Formula; Symmetry; Method; Remark; Result; observed
cinnabar (HgS); P3221; r2SCAN+rVV10; -; "static bulk modulus 25 GPa; 0 K bulk modulus 24 GPa; 300 K bulk modulus 22 GPa; Cp(300 K) 47.2 J/(mol K); specific heat (300 K) 0.203 J g⁻¹ K⁻¹"; bulk modulus 19.4 GPa (α (cinnabar), 298 K), heat capacity 48.4 J/(mol K) (red, 298 K)
Y2AuGe3; Fmmm; r²SCAN; -; "energy above the hull (EAH) 67 meV/atom; crystal binding energy relative to isolated atoms 4.62 eV per atom; electronic density of states at the Fermi level N(EF) 0.30 per eV per atom; unrenormalized Sommerfeld coefficient γ0 4.32 mJ/(mol K²); mass per unit volume 7.77 g cm⁻³; DFT+SOC formation energy -0.750 eV per atom"; -
Zr2Ti2C3; C2/m; PBEsol+DMFT; -; electronic specific heat coefficient Cel/T 7.301 mJ/(mol K²); -
Ta62Si38 glass (at.%); -; r²SCAN; a learned potential made the glass; "S_vib(300 K) 3.79 k_B per atom; zero-point energy per atom 38.0 meV/atom"; -
ScGa; Cmmm; r²SCAN; -; "energy above the hull (EAH) 36 meV/atom; crystal binding energy relative to isolated atoms 4.08 eV per atom; electronic density of states at the Fermi level N(EF) 0.44 per eV per atom; unrenormalized Sommerfeld coefficient γ0 2.06 mJ/(mol K²); mass per unit volume 5.12 g cm⁻³"; -
half-Heusler ScPtSn; -; PBEsol; -; "lowest q = 0 optical phonon frequency ν_opt (minus sign if imaginary) 139.8 cm⁻¹; coefficient of linear expansion at 300 K averaged over the three principal axes 9.115 ×10⁻⁶ K⁻¹; average Grüneisen parameter at 300 K 1.714; constant-pressure heat capacity (Cp) at 300 K 74.37 J/(mol K); entropy at 298.15 K 112.50 J/(mol K)"; -
TiOs; R-3m; PET-OMAD-S (machine-learned potential); -; "coefficient of linear expansion at 300 K averaged over the three principal axes 6.980 ×10⁻⁶ K⁻¹; average Grüneisen parameter at 300 K 1.846; constant-pressure heat capacity (Cp) at 300 K 46.34 J/(mol K); entropy at 298.15 K 57.60 J/(mol K)"; -
kuksite (Pb3Zn3(TeO6)(PO4)2); -; r²SCAN; -; "heat capacity at constant volume (50 K) 120 J/(mol K); heat capacity at constant volume (100 K) 223 J/(mol K); heat capacity at constant volume (200 K) 347 J/(mol K); heat capacity at constant volume (298 K) 423 J/(mol K); heat capacity at constant volume (600 K) 520 J/(mol K); heat capacity at constant volume (1000 K) 552 J/(mol K)"; -
HfOsCoGa; F-43m; PBEsol+DMFT; -; electronic specific heat coefficient Cel/T 1.952 mJ/(mol K²); -
Ca2Pt7Al12; P-6; r²SCAN; -; "energy above the hull (EAH) 14 meV/atom; crystal binding energy relative to isolated atoms 5.16 eV per atom; electronic density of states at the Fermi level N(EF) 0.32 per eV per atom; unrenormalized Sommerfeld coefficient γ0 16.0 mJ/(mol K²); mass per unit volume 8.30 g cm⁻³; DFT+SOC formation energy -1.001 eV per atom"; -
CaCo(PO4)2; C2/m; r2SCAN+U; -; "energy above the hull (EAH) 103 meV/atom; electronic density of states at the Fermi level N(EF) 0.25 per eV per atom; unrenormalized Sommerfeld coefficient γ0 7.2 mJ/(mol K²); mass per unit volume 3.34 g cm⁻³"; -
MnSc7Br12; R-3; r2SCAN+rVV10; -; "energy above the hull (EAH) 16 meV/atom; crystal binding energy relative to isolated atoms 4.14 eV per atom; electronic density of states at the Fermi level N(EF) 0.31 per eV per atom; unrenormalized Sommerfeld coefficient γ0 14.4 mJ/(mol K²); mass per unit volume 4.21 g cm⁻³"; -
Y2PdGa2; P4/mbm; r²SCAN; -; "energy above the hull (EAH) 77 meV/atom; crystal binding energy relative to isolated atoms 4.40 eV per atom; electronic density of states at the Fermi level N(EF) 0.58 per eV per atom; unrenormalized Sommerfeld coefficient γ0 6.85 mJ/(mol K²); mass per unit volume 6.70 g cm⁻³"; -
RbAgThSe3; Cmcm; r2SCAN+rVV10; -; "heat capacity at constant volume (50 K) 73.8 J/(mol K); heat capacity at constant volume (100 K) 119.4 J/(mol K); heat capacity at constant volume (200 K) 141.0 J/(mol K); heat capacity at constant volume (298 K) 145.8 J/(mol K); heat capacity at constant volume (600 K) 148.8 J/(mol K); heat capacity at constant volume (1000 K) 149.4 J/(mol K)"; -
KAgPuSeS2; P2_1/m; r2SCAN+rVV10; -; "energy above the hull (EAH) 13 meV/atom; crystal binding energy relative to isolated atoms 4.13 eV per atom; electronic density of states at the Fermi level N(EF) 0.37 per eV per atom; unrenormalized Sommerfeld coefficient γ0 5.16 mJ/(mol K²); mass per unit volume 5.69 g cm⁻³; DFT+SOC formation energy -1.363 eV per atom"; -
Hf5TiN5; C2/m; r²SCAN; -; "energy above the hull (EAH) 71 meV/atom; crystal binding energy relative to isolated atoms 7.22 eV per atom; electronic density of states at the Fermi level N(EF) 0.34 per eV per atom; unrenormalized Sommerfeld coefficient γ0 8.9 mJ/(mol K²); mass per unit volume 12.45 g cm⁻³; DFT+SOC formation energy -1.720 eV per atom"; -